{"formula": "Fm-3m BaO(100) on Pnma Sb2S3(100)", "xc": "r²SCAN+rVV10", "work of separation [J/m²]": 0.34, "shortest distance across [Å]": 3.38, "interface dipole [eV]": -0.96}
{"formula": "Y3PdO", "sg": "Cmcm", "case": "(041) surface", "xc": "DFT-r2SCAN", "work function [eV]": 3.15}
{"formula": "rhombohedral Mn2(SO4)3 (manganese(III) sulfate)", "sg": "R-3", "xc": "r²SCAN+U", "electrons per atom (filled shells, Mn 3d)": 5.0, "band centre from the valence band top (filled shells, Mn 3d) [eV]": -3.28, "electrons per atom (filled shells, S 3p)": 1.2, "band centre from the valence band top (filled shells, S 3p) [eV]": -7.09, "electrons per atom (filled shells, O 2p)": 4.9, "band centre from the valence band top (filled shells, O 2p) [eV]": -3.91}
{"formula": "trigonal LaInSi2", "sg": "P-3m1", "case": "-4.5% (11-20) biaxial strain", "xc": "DFT-HSE06", "remark": "without LO-TO splitting", "highest zone-center phonon frequency [cm⁻¹]": 357}
{"formula": "monoclinic Ba3Au2In4", "sg": "C2/m", "xc": "DFT-r2SCAN", "electrons per atom (filled shells, Ba 5p)": 5.9, "band centre from the Fermi level (filled shells, Ba 5p) [eV]": -13.69, "electrons per atom (filled shells, Au 5d)": 9.8, "band centre from the Fermi level (filled shells, Au 5d) [eV]": -4.24, "electrons per atom (filled shells, In 5s)": 1.4, "band centre from the Fermi level (filled shells, In 5s) [eV]": -5.12}
{"formula": "monoclinic SrMg3In2", "sg": "C2/m", "xc": "DFT-r2SCAN", "resistivity times mean free path along worst axis [×10⁻¹⁶ Ω m²]": 36.2}
{"formula": "trigonal Mg3W4Se4S4Cl6", "sg": "P3", "xc": "HSE06 with spin-orbit coupling", "calculated band gap [eV]": 1.97}
{"formula": "monoclinic Ba5CrN5", "sg": "C2/m", "case": "As_N center (site 1 of 3), 1 of 20 replaced", "xc": "r²SCAN50", "calculated gap between filled and empty levels [eV]": 1.966}
{"formula": "hexagonal CaCuAs", "sg": "P6_3/mmc", "xc": "PBEsol+D3", "formation energy [eV per atom]": -0.83}
{"formula": "(201)-oriented orthorhombic Sr3GaP3 surface", "sg": "Cmce", "case": "outermost layer Sr, subsurface P, Sr, P, Ga, Sr, P and Sr", "xc": "r²SCAN+rVV10", "surface energy [J/m²]": 0.88}
{"formula": "tetragonal LaPd9Sn2", "sg": "P4/mmm", "xc": "DFT-r2SCAN", "electrons per atom (filled shells, La 5d)": 2.2, "band centre from the Fermi level (filled shells, La 5d) [eV]": -3.00, "electrons per atom (filled shells, La 4f)": 0.3, "band centre from the Fermi level (filled shells, La 4f) [eV]": -2.56, "electrons per atom (filled shells, Pd 4d)": 9.3, "band centre from the Fermi level (filled shells, Pd 4d) [eV]": -2.85}
{"formula": "K2MnI5", "sg": "I4mm", "xc": "DFT-HSE06", "sizes of the largest moments within atomic spheres (Mn) [μB]": 4.28}
{"formula": "orthorhombic LiMgVO4", "sg": "Cmcm", "xc": "DFT-r2SCAN", "highest polar longitudinal frequency [cm-1]": 985}
{"formula": "orthorhombic V6CrSi", "sg": "Amm2", "xc": "DFT-r2SCAN", "resistivity times mean free path along worst axis [×10⁻¹⁶ Ω m²]": 16.9}
{"formula": "orthorhombic Hf3Pd4P3", "sg": "Pnma", "xc": "DFT-r2SCAN", "shear modulus [GPa]": 73.5, "Young's modulus [GPa]": 195, "Poisson ratio": 0.32, "density [g/cm³]": 11.3, "hydrostatic bulk modulus [GPa]": 184, "universal anisotropy index": 0.30}
{"formula": "ScFeAl", "sg": "Imma", "xc": "DFT-r2SCAN", "states at the Fermi level per eV per atom of its element (Sc 3d)": 0.82, "states at the Fermi level per eV per atom of its element (Fe 3d)": 0.76, "states at the Fermi level per eV per atom of its element (Al 3p)": 0.26}